First-principles data

C<sub>12</sub>H<sub>15</sub>N<sub>3</sub>O [P-1] by r2SCAN+rVV10 => nearest neighbours (H–N) 1.01 Å, nearest neighbours (C–H) 1.08 Å, nearest neighbours (C–O) 1.24 Å, nearest neighbours (C–N) 1.29 Å, nearest neighbours (C–C) 1.39 Å
La8CSe4S3 [R-3m] by hybrid DFT (HSE06) => calculated band gap 0.00 eV
I-42d AgGaS2(101) on Pnma LaYO3(100) by r2SCAN+rVV10 with HSE06 band edges => valence offset (film less substrate) 1.80 eV, conduction offset (film less substrate) -2.29 eV
BaAl2O4 [P6322], O vacancy, site 2c at 1/3 2/3 0.25 by hybrid DFT (HSE06) (remark: further charges may be stable; The perfect crystal gains by a distortion that a defect or a carrier set off in another calculation, so it is probably unstable at 0 K, and these numbers are for the undistorted form) => transition level above valence band (+2/+1) 2.79 eV, transition level below conduction band (+2/+1) 2.82 eV, transition level above valence band (+1/0) 3.18 eV, transition level below conduction band (+1/0) 2.42 eV
TaRu [Cmmm] by DFT (r2SCAN) => resistivity times mean free path along worst axis 8.10 ×10⁻¹⁶ Ω m²
filled skutterudite PrRu4P12 by DFT (r2SCAN) => mean Bader basin volume (Pr) 18.3 Å³, mean Bader basin volume (Ru) 15.0 Å³, mean Bader basin volume (P) 15.4 Å³
NaCm(SO4)2 [P-1] by DFT (r2SCAN) => electrons per atom (filled shells, O 2p) 4.8, band centre from the valence band top (filled shells, O 2p) -3.08 eV
MgNi3Ga2 [P6/mmm] by DFT (r2SCAN) => plasma frequency 5.26 eV, rms Fermi velocity 7.03 ×10⁵ m/s, resistivity times mean free path 13.6 ×10⁻¹⁶ Ω m², lowest plasma frequency 3.17 eV, highest plasma frequency 7.94 eV, resistivity times mean free path along best axis 6.46 ×10⁻¹⁶ Ω m²
CaAl<sub>2</sub>SiO<sub>6</sub> [Cc], neutral O vacancy (V<sub>O</sub>), under O-rich growth conditions, 4a site at x = 0.14, y = 0.26, z = 0.46 by DFT (r2SCAN) => unrelaxed formation energy 6.50 eV, change of net moment 0.0 μB
MgInAlTe<sub>4</sub> [I-4] by DFT (r2SCAN) => magnetic moment 0.00 μB/atom
K<sub>4</sub>Ca<sub>4</sub>Mn<sub>8</sub>Sn<sub>3</sub>Sb<sub>5</sub> [P4mm] by DFT (r2SCAN) => formation energy -0.55 eV/atom
rock-salt NbN by r2SCAN+rVV10 => cohesive energy 6.97 eV per atom [measured: cohesive energy 7.405 eV per atom (NaCl type)]
SrCuRuO<sub>6</sub> [C2] by DFT (r2SCAN) => elastic constant (C44) 23.7 GPa, elastic constant (C55) 36.2 GPa, elastic constant (C66) 27.0 GPa, elastic constant (C15) 15.7 GPa, elastic constant (C25) -15.9 GPa, elastic constant (C35) 4.3 GPa
ZrCoRuSi<sub>2</sub> [I-4m2] by DFT (r2SCAN) => wavelength (dip in reflectance) 390 nm, reflectance (dip in reflectance) 40 %
CuBSe<sub>2</sub>(101) on a CdP<sub>2</sub>(100) substrate by r2SCAN+rVV10 with HSE06 band edges => valence offset (film less substrate) 0.35 eV, conduction offset (film less substrate) 0.58 eV
BaIr2Ge2 [P21/c] by DFT (r2SCAN) => plasma frequency 2.28 eV, rms Fermi velocity 3.61 ×10⁵ m/s, resistivity times mean free path 35.9 ×10⁻¹⁶ Ω m², lowest plasma frequency 1.56 eV, highest plasma frequency 3.01 eV, resistivity times mean free path along best axis 21.0 ×10⁻¹⁶ Ω m²